DFT results

- PtRhBaGe₂ (I-4m2): r2SCAN meta-GGA main component V_zz of the EFG tensor at Ge 1.96 ×10²¹ V/m², quadrupole asymmetry parameter for germanium 0.23, magnitude of e²qQ/h at the Ge site 9.28 MHz, highest pure quadrupole resonance frequency of germanium 1.54 MHz
- C6H8MnO4 (C2/c): r2SCAN+rVV10 main component V_zz of the EFG tensor at Mn -3.81 ×10²¹ V/m², quadrupole asymmetry parameter for manganese 0.28, magnitude of e²qQ/h at the Mn site 30.4 MHz, highest pure quadrupole resonance frequency of manganese 8.99 MHz
- RhCuZn2 (I4/mmm): r2SCAN meta-GGA main component V_zz of the EFG tensor at Zn -1.84 ×10²¹ V/m², quadrupole asymmetry parameter for zinc 0.00, magnitude of e²qQ/h at the Zn site 5.44 MHz, highest pure quadrupole resonance frequency of zinc 1.63 MHz
- ZnNiMg₂Ba (P4/mmm): r2SCAN meta-GGA main component V_zz of the EFG tensor at Ba 0.52 ×10²¹ V/m², quadrupole asymmetry parameter for barium 0.00, magnitude of e²qQ/h at the Ba site 2.96 MHz, highest pure quadrupole resonance frequency of barium 1.48 MHz, main component V_zz of the EFG tensor at Mg -3.33 ×10²¹ V/m², quadrupole asymmetry parameter for magnesium 0.28
- CuTaSi (Imma): r2SCAN meta-GGA main component V_zz of the EFG tensor at Ta 7.31 ×10²¹ V/m², quadrupole asymmetry parameter for tantalum 0.36, magnitude of e²qQ/h at the Ta site 560 MHz, highest pure quadrupole resonance frequency of tantalum 118 MHz, main component V_zz of the EFG tensor at Cu -5.55 ×10²¹ V/m², quadrupole asymmetry parameter for copper 0.36
- AuPt₂PdBa₆ (R3): r2SCAN meta-GGA main component V_zz of the EFG tensor at Pd -1.62 ×10²¹ V/m², quadrupole asymmetry parameter for palladium 0.00, magnitude of e²qQ/h at the Pd site 25.9 MHz, highest pure quadrupole resonance frequency of palladium 7.78 MHz
- Pd4Ag3Au (I4/mmm): r2SCAN meta-GGA main component V_zz of the EFG tensor at Pd -2.19 ×10²¹ V/m², quadrupole asymmetry parameter for palladium 0.55, magnitude of e²qQ/h at the Pd site 34.9 MHz, highest pure quadrupole resonance frequency of palladium 9.94 MHz
- AuLa₂Te (R-3m): r2SCAN+rVV10 main component V_zz of the EFG tensor at La -4.36 ×10²¹ V/m², quadrupole asymmetry parameter for lanthanum 0.00, magnitude of e²qQ/h at the La site 21.7 MHz, highest pure quadrupole resonance frequency of lanthanum 4.66 MHz, main component V_zz of the EFG tensor at Te 1.42 ×10²¹ V/m², quadrupole asymmetry parameter for tellurium 0.00
- CaPt3Ga6 (P21/m): r2SCAN meta-GGA main component V_zz of the EFG tensor at Ca 1.00 ×10²¹ V/m², quadrupole asymmetry parameter for calcium 0.03, magnitude of e²qQ/h at the Ca site 0.983 MHz, highest pure quadrupole resonance frequency of calcium 0.211 MHz
- TlRuMgTh₂ (P2₁/m): r2SCAN meta-GGA main component V_zz of the EFG tensor at Mg -1.65 ×10²¹ V/m², quadrupole asymmetry parameter for magnesium 0.08, magnitude of e²qQ/h at the Mg site 7.95 MHz, highest pure quadrupole resonance frequency of magnesium 2.38 MHz, main component V_zz of the EFG tensor at Ru -18.2 ×10²¹ V/m², quadrupole asymmetry parameter for ruthenium 0.32
- LiPaNSe (R-3m): r2SCAN meta-GGA main component V_zz of the EFG tensor at Li 0.022 ×10²¹ V/m², quadrupole asymmetry parameter for lithium 0.00, magnitude of e²qQ/h at the Li site 0.021 MHz, highest pure quadrupole resonance frequency of lithium 0.011 MHz, main component V_zz of the EFG tensor at N -0.53 ×10²¹ V/m², quadrupole asymmetry parameter for nitrogen 0.00
- C19H17NS (P-1): r2SCAN+rVV10 main component V_zz of the EFG tensor at N -9.91 ×10²¹ V/m², quadrupole asymmetry parameter for nitrogen 0.33, magnitude of e²qQ/h at the N site 4.90 MHz, highest pure quadrupole resonance frequency of nitrogen 4.08 MHz, main component V_zz of the EFG tensor at S -25.4 ×10²¹ V/m², quadrupole asymmetry parameter for sulfur 0.63
- Y2CoSn3 (Cm): r2SCAN meta-GGA main component V_zz of the EFG tensor at Co -2.03 ×10²¹ V/m², quadrupole asymmetry parameter for cobalt 0.76, magnitude of e²qQ/h at the Co site 20.6 MHz, highest pure quadrupole resonance frequency of cobalt 4.14 MHz
- Al₄Zn₃Sr₂Ge (P-4m2): r2SCAN meta-GGA main component V_zz of the EFG tensor at Sr -2.34 ×10²¹ V/m², quadrupole asymmetry parameter for strontium 0.89, magnitude of e²qQ/h at the Sr site 17.2 MHz, highest pure quadrupole resonance frequency of strontium 2.68 MHz, main component V_zz of the EFG tensor at Ge -7.44 ×10²¹ V/m², quadrupole asymmetry parameter for germanium 0.00
- AuMgNaTe₂ (P2/c): r2SCAN+rVV10 main component V_zz of the EFG tensor at Na -0.39 ×10²¹ V/m², quadrupole asymmetry parameter for sodium 0.77, magnitude of e²qQ/h at the Na site 0.980 MHz, highest pure quadrupole resonance frequency of sodium 0.537 MHz, main component V_zz of the EFG tensor at Mg 1.45 ×10²¹ V/m², quadrupole asymmetry parameter for magnesium 0.46
- FePrSb₃ (Pbcm): r2SCAN meta-GGA main component V_zz of the EFG tensor at Fe -3.77 ×10²¹ V/m², quadrupole asymmetry parameter for iron 0.37